Calculated properties

tetragonal SnSiO$_{4}$ (I4$_{1}$md, #109)
functional: rigid-ion Morse (force field)
remark: doubtful: the cell and its end members may not have kept one structure
ΔE$_{mix}$ vs. P42/mnm SnO$_{2}$ and P42/mnm SiO$_{2}$: 109 meV atom⁻¹